DFT results

According to PBEsol, Al substituting for In (next to 3 Co and 3 Cu) in CoCuIn3 (space group P3m1) (1 in 18) has a density of states N(E) averaged over approximately E_F ± 0.4 eV of 0.418 states/eV per atom.
At the HSEsol level, a neutral Fe-on-Si antisite in ZrFe10Si2 (space group C2/m) (26-atom cell) shows a density of states N(E) averaged over approximately E_F ± 0.4 eV of 0.392 states/eV per atom, a spin polarization P close to the Fermi level of -28.87 %, a net spin magnetisation per cell of 54.9 Bohr magnetons and a maximum atom-resolved spin moment of 3.120 Bohr magnetons.